Crystal & Space group & Method & Result \\
\hline
Ba$_2$RuOF$_6$ & Cc & r2SCAN & constant-volume heat capacity at 50 K 56 J/(mol K); constant-volume heat capacity at 100 K 122 J/(mol K); constant-volume heat capacity at 200 K 188 J/(mol K); constant-volume heat capacity at 298 K 215 J/(mol K); constant-volume heat capacity at 600 K 239 J/(mol K); constant-volume heat capacity at 1000 K 246 J/(mol K) \\
TiTaGaC & P$\bar{6}$m2 & r2SCAN & energy above the hull (EAH) 0.0 meV per atom; energy of cohesion 6.54 eV per atom; total density of states (TDOS) at E$_F$ 0.29 per eV per atom; band-structure Sommerfeld coefficient γ$_{band}$ 2.76 mJ/(mol K²); D$_{calc}$ 9.33 g/cm^3; SOC-corrected formation energy -0.764 eV per atom \\